Computed values

formula; symmetry; theory; result
SrMgZn2In2; P-3m1; r²SCAN; "elastic stiffness constant C11 98.5 GPa; elastic stiffness constant C12 45.0 GPa; elastic stiffness constant C13 22.1 GPa; elastic stiffness constant C33 66.3 GPa; elastic stiffness constant C44 7.9 GPa; elastic stiffness constant C14 -7.3 GPa"
PdY₃N; Cmcm, no. 63; r²SCAN; "elastic stiffness constant C44 1.7 GPa; elastic stiffness constant C55 54.7 GPa; elastic stiffness constant C66 37.9 GPa"
AuCsS; Cmcm, no. 63; r²SCAN+rVV10; "elastic stiffness constant C44 15.2 GPa; elastic stiffness constant C55 3.5 GPa; elastic stiffness constant C66 3.0 GPa"
Bi₂Ir; P2₁/c, no. 14; r²SCAN+rVV10; "elastic stiffness constant C11 181 GPa; elastic stiffness constant C12 70.1 GPa; elastic stiffness constant C13 67.4 GPa; elastic stiffness constant C22 229 GPa; elastic stiffness constant C23 59.9 GPa; elastic stiffness constant C33 181 GPa"